[r2SCAN+U] VSiO(PO4)2 in P4/ncc: vibrational free energy (50 K) = 101 meV/atom, vibrational free energy (100 K) = 100 meV/atom, vibrational free energy (200 K) = 93 meV/atom, vibrational free energy (298 K) = 81 meV/atom, vibrational free energy (600 K) = 14 meV/atom, vibrational free energy (1000 K) = -126 meV/atom